Calculated properties

| Compound | Symmetry | Method | Result |
|---|---|---|---|
| K2PtSbAs | P21 | r2SCAN meta-GGA | conventional cell volume 257.9 Å³; number of formula units Z 2 |
| Be2GeSiN4 | Pc | r2SCAN meta-GGA | conventional cell volume 140.8 Å³; number of atoms in the cell 16 |
| MgCd3Ta4Cu16 | P-43m | PET-OMAD-S (machine-learned potential) | conventional cell volume 321.8 Å³; number of formula units Z 1 |
| Pb5SSe2Te2 | I4mm | r2SCAN meta-GGA | conventional cell volume 631.7 Å³; number of formula units Z 2; volume per atom 31.58 Å³ |
| YbNi2Si2 | I4/mmm | r2SCAN meta-GGA | conventional cell volume (10 atoms) 146.6 Å³; volume per atom 14.66 Å³ |
| B2 RhGa | Pm-3m | DFT (PBEsol) | conventional cell volume (Z = 1) 26.85 Å³ |
| tavorite-type lithium iron sulfate fluoride | - | r²SCAN+U | conventional cell volume 182.6 Å³; number of atoms in the cell 16 |
| AuInGa4Se8 | F-43m | MACE-MPA-0 (machine-learned potential) | conventional cell volume (56 atoms) 1341 Å³ |